DFT results

crystal, space group, method, absorption of a small sphere in water (400 to 700 nm) [μm²/μm³], absorption of a small sphere in water (700 to 1350 nm) [μm²/μm³]
tetragonal RbAu4In2, #140, DFT-r2SCAN, 24, 5.8
cubic Ir7Pt, #225, DFT-r2SCAN, 7.3, 1.8
tetragonal Mg8Rh, #139, DFT-r2SCAN, 11, 3.5
TiAl3-type VPt3, -, DFT-r2SCAN, 8.7, 3.4
orthorhombic Pd2HfGa, #59, DFT-r2SCAN, 13, 4.8
B2 MgAg, Pm-3m, DFT-r2SCAN, 11, 3.1
monoclinic Y6BiP3S2, #12, DFT-r2SCAN, 10, 16
orthorhombic CaGaAs, #63, DFT-r2SCAN, 5.8, 1.5
tetragonal Mg14AgSn, #123, DFT-r2SCAN, 6.6, 1.4
cubic TiCoPtIn, #216, DFT-r2SCAN, 9.3, 2.9
cubic Sr2RhZrO6, #225, DFT-r2SCAN, 2.4, 1.3
tetragonal Y3Rh2Pd, #123, DFT-r2SCAN, 26, 6.3
tetragonal La2Pd4Au2Ge, #139, DFT-r2SCAN, 21, 5.4
Ca2Rh3CuSb4, P-4m2, DFT-r2SCAN, 28, 7.4
tetragonal ZrTiRu, #129, DFT-r2SCAN, 10, 4.5
YRh2Ge2, P4/nmm, DFT-r2SCAN, 22, 6.1
cubic Co4InS8, #216, DFT-r2SCAN, 14, 3.5
tetragonal CaRhPtGa2, #119, DFT-r2SCAN, 21, 6.4
cubic ZrPdCu4, #216, DFT-r2SCAN, 15, 6.6
Sc5MgAg6, Immm, DFT-r2SCAN, 29, 9.1
hexagonal SrPt3Ge2, #191, DFT-r2SCAN, 24, 5.9
tetragonal Nb2RhPt, #123, DFT-r2SCAN, 11, 4.6
tetragonal TiVIr6, #123, DFT-r2SCAN, 6.0, 2.6
tetragonal Y4Ru3In, #123, DFT-r2SCAN, 18, 6.4
rhombohedral Sr2Mg3In, #166, DFT-r2SCAN, 32, 4.6
hexagonal LaAgIn, #189, DFT-r2SCAN, 18, 4.7
monoclinic Ba2NiAs2, #12, r2SCAN+rVV10, 19, 5.9
tetragonal ThSc4Mg3, #123, DFT-r2SCAN, 18, 5.6
AcPd3Au2, P6/mmm, DFT-r2SCAN, 17, 4.2
monoclinic MnTaS4, #12, r2SCAN+rVV10, 15, 6.6
hexagonal LaNi6Ga4, #187, DFT-r2SCAN, 19, 5.0
tetragonal CuAu3, #139, DFT-r2SCAN, 30, 1.2